NiMgTi2O6 (R3)
functional: PW91
remark: other calculations of this phase find no net moment
net moment per formula unit: 2.0 μB

Mn2FePtPd2 (P4mm)
functional: GGA-PBEsol
remark: not the ground state
net moment per formula unit: 11.92 μB

In2SnSe4 (C2/m)
functional: r2SCAN+rVV10
magnetic moment: 0.00 μB/formula unit

Ca3Al2As4 (C2/c)
functional: r2SCAN meta-GGA
net magnetic moment per f.u.: 0.00 μB

Rb2Pb2Se3 (R3)
functional: r2SCAN+rVV10
total spin moment: 0.00 μB/formula unit

SrPdIn6 (P4/mmm)
functional: r2SCAN+rVV10
net magnetic moment: 0.00 μB per formula unit

Ba2YInSe5 (Cmc21)
functional: HSE06 hybrid DFT
net moment per formula unit: 0.00 μB

BaMoAgP3 (Pm)
functional: r2SCAN meta-GGA
magnetic moment: 0.00 μB/formula unit

Ba2YReO6 (Fm-3m)
functional: r2SCAN meta-GGA
remark: the magnetic order is undecided
total spin moment: 2.0 μB per formula unit

Li2PbCrO4 (I-42m)
functional: AM05+U
remark: another spin order may be lower
magnetic moment: 2.0 μB per formula unit

ScTaO4 (C2/c)
functional: r2SCAN meta-GGA
magnetic moment per formula unit: 0.00 μB

Ag3MnF8 (R-3)
functional: r2SCAN+U
net magnetic moment: 2.00 μB per formula unit

Zr12Au4C9Bi6 (P31m)
functional: r2SCAN meta-GGA
total magnetic moment per formula unit: 0.00 μB

CoVO4 (P4_3)
functional: r2SCAN+U
total magnetic moment: 0.00 μB per formula unit

TlYbZnCl7 (Cm)
functional: r2SCAN meta-GGA
remark: the magnetic order is undecided
magnetic moment per formula unit: 0.00 μB

BaSi(BO3)2 (C2/c)
functional: r2SCAN meta-GGA
total magnetic moment per formula unit: 0.00 μB

MnZnTi2O6 (R3)
functional: GGA-PBE
remark: other calculations of this phase find no net moment
net moment: 5.0 μB/formula unit

GdMnO3 (Pnma)
functional: r2SCAN+U+rVV10
net magnetic moment: 3.0 μB/formula unit

FeNiH4 (Cmmm)
functional: optB88-vdW
remark: another spin order may be lower
net magnetic moment per f.u.: 2.29 μB

MgZn15Nb8N24 (P1)
functional: r2SCANh
magnetic moment: 0.00 μB/formula unit

MoVS2Te2 (P-6m2)
functional: r2SCAN+rVV10
remark: another spin order may be lower
net magnetic moment per f.u.: 1.03 μB

infinite-layer SrCuO2 (P4/mmm)
functional: r2SCAN+rVV10
magnetic moment: 0.00 μB/formula unit

2H-WTe2 (P6_3/mmc)
functional: r2SCAN+rVV10
net magnetic moment: 0.00 μB per formula unit

Sr2IrO4 (P-62m)
functional: r2SCAN meta-GGA
remark: the magnetic order is undecided
magnetic moment: 0.33 μB per formula unit

BaCuGaP2 (P3m1)
functional: r2SCAN meta-GGA
net magnetic moment: 0.00 μB per formula unit

BaSrCa2Sn2 (P4mm)
functional: r2SCAN+rVV10
net magnetic moment: 0.00 μB per formula unit

CaNi(CN)2 (R-3m)
functional: r2SCAN meta-GGA
magnetic moment: 0.00 μB/formula unit

USbS (I4/mmm)
functional: r2SCAN+rVV10
remark: the magnetic order is undecided
total spin moment: 2.81 μB/formula unit

LaIr2O6 (P-31m)
functional: r2SCAN meta-GGA
net magnetic moment: 0.00 μB/formula unit

Fe4Pt4Ni5 (I4/m)
functional: GGA-PBEsol
magnetic moment per formula unit: 16.34 μB

C10H2CuF12O4 (P-1)
functional: DD-r2SCANH
net moment per formula unit: 1.00 μB

Fe2MnSn (Cmcm)
functional: r2SCAN meta-GGA
total magnetic moment per formula unit: 8.65 μB